Simulation summary

## RhCu₃Ag in Cm, no. 8
MACE-MPA-0 (machine-learned potential) results
cell volume (10 atoms): 137.2 Å³

## Na₃Ni₂CoO₆ in C2/m, no. 12
r2SCAN+U results
cell volume: 236.4 Å³
number of formula units Z: 2

## MgGeAs₂ in Pna2₁, no. 33
DFT-LDA results
unit cell volume (16 atoms): 387.5 Å³

## Rh₂Pt₄In₅Sn₃ in Pm, no. 6
r²SCAN results
unit cell volume: 291.7 Å³
number of atoms in the cell: 14
volume per atom: 20.84 Å³

## HSbS2 in C2/m
r2SCAN+D3(BJ) results
volume of the conventional unit cell: 335.6 Å³
number of formula units Z: 4

## PaCo₄Sn in R3m, no. 160
r²SCAN results
unit cell volume (hexagonal axes): 268.7 Å³
number of atoms in the cell: 18
volume per atom: 14.93 Å³

## KClF in I4/mmm, no. 139
r²SCAN results
volume of the conventional unit cell (Z = 4): 262.0 Å³

## Ni5GeO4(BO3)2 in Pnma
r2SCAN+U results
unit cell volume: 666.0 Å³
number of formula units Z: 4

## BaPbBiSbO6 in P21
r²SCAN results
unit cell volume (Z = 2): 317.2 Å³

## PbTi2SiO6 in P4/mmm
MACE-MPA-0 (machine-learned potential) results
cell volume V: 121.2 Å³
number of formula units Z: 1
volume per atom: 12.12 Å³

## NdPaO4 in I41/amd
r2SCANh results
volume of the unit cell (24 atoms): 325.4 Å³

## MnFe₂ in P3̄m1, no. 164
MEAM (force field) results
unit cell volume (Z = 2): 71.24 Å³

## InSbSe₃ in P3m1, no. 156
r2SCAN+D3(BJ) results
unit-cell volume (5 atoms): 132.1 Å³

## Hf2TiN in Immm
HSE results
volume of the unit cell (Z = 2): 129.5 Å³

## Ti2Ni2GeSi in P21/m
PET-OMat-S (machine-learned potential) results
volume of the unit cell: 163.0 Å³
number of formula units Z: 2

## ZnCdIn₄O₈ in F4̄3m, no. 216
PBE+D3(BJ) results
unit cell volume: 770.3 Å³
number of formula units Z: 4